RhPd<sub>2</sub>In<sub>4</sub> [No. 139] by r²SCAN -> energy above the convex hull 69 meV per atom, atomisation energy per atom 3.79 eV per atom, total DOS at the Fermi energy 0.51 per eV per atom, unenhanced Sommerfeld coefficient γ 8.47 mJ/(mol K²), crystallographic density D<sub>x</sub> 9.64 g/cc
Ba2SrV3O9 [P-3m1] by PBEsol+DMFT (remark: doubtful: the run may have ended in a false, metastable or unconverged electronic or spin state) -> Sommerfeld constant 22.92 mJ/(mol K²)
ordered Sr<sub>0.95</sub>Ca<sub>0.05</sub> [No. 123] by r²SCAN -> atomisation energy per atom 1.81 eV per atom, total DOS at the Fermi energy 0.69 per eV per atom, unenhanced Sommerfeld coefficient γ 1.64 mJ/(mol K²), crystallographic density D<sub>x</sub> 2.51 g/cc
ScAg<sub>3</sub>Zn<sub>4</sub> [No. 123] by r²SCAN -> energy above the convex hull 80 meV per atom, atomisation energy per atom 2.43 eV per atom, total DOS at the Fermi energy 0.35 per eV per atom, unenhanced Sommerfeld coefficient γ 6.56 mJ/(mol K²), crystallographic density D<sub>x</sub> 8.08 g/cc